Computed values

Li2RuCdH6 (lithium ruthenium cadmium hydride) (space group Cm) was studied in r2SCAN meta-GGA, where its electron effective mass for density of states calculations equals 2.1 mₑ, its N_c at 300 K equals 7.9e+19 cm^-3, its energy difference between the first and second conduction bands equals 0.21 eV, its hole effective mass equals 3.6 mₑ, its valence-band density-of-states effective mass equals 6.9 mₑ and its N_V (300 K) equals 4.5e+20 cm^-3.
Within r²SCAN+rVV10, InPO4 (001) grown on MoSe2 (0001) is found to have a minimum interfacial distance of 2.77 Å.
amorphous Ta74Al16Zr10 oxide was studied in r²SCAN+rVV10 (remark: a learned potential made the glass), where its isochoric specific heat capacity from harmonic phonons at 100 K equals 0.136 J/g·K, its isochoric specific heat capacity from harmonic phonons at 150 K equals 0.202 J/g·K, its isochoric specific heat capacity from harmonic phonons at 200 K equals 0.254 J/g·K, its isochoric specific heat capacity from harmonic phonons at 250 K equals 0.294 J/g·K, its isochoric specific heat capacity from harmonic phonons at 300 K equals 0.324 J/g·K and its isochoric specific heat capacity from harmonic phonons at 400 K equals 0.364 J/g·K.
AlGa3SnAs2Se (space group Cm) was studied in PET-MAD-S 1.6 (machine-learned potential), where its bulk modulus B equals 52 GPa.